DFT results

## Zr-Ti compound Zr₃Ti [P6₃/mmc, no. 194]
r2SCAN meta-GGA results
ΔEf: 0.04 eV per atom

## alpha-BaHf(PO₄)₂
r2SCAN meta-GGA results
rigidity modulus: 38.0 GPa
Young's modulus E: 95.1 GPa
negative ratio of transverse to axial strain: 0.25
mass density: 4.70 g/cm³
bulk modulus (K): 54.3 GPa
universal elastic anisotropy (AU): 1.1

## Mg-Hf-Pt compound Mg₂Hf₃Pt₃ [P6₃/mcm, no. 193]
r2SCAN meta-GGA results
absorption cross section per unit volume of a small sphere in water from 400 to 700 nm: 18 μm²/μm³
absorption cross section per unit volume of a small sphere in water from 700 to 1350 nm: 4.2 μm²/μm³

## BaHf0.25Ti0.75O3/BaSnO3 on BaSnO3(001)
a dielectric-dependent hybrid + spin-orbit coupling results
remark: this method failed a lab check: barrier for electrons
CBO (BaSnO₃ relative to BaHf₀.₂₅Ti₀.₇₅O₃): -0.924 eV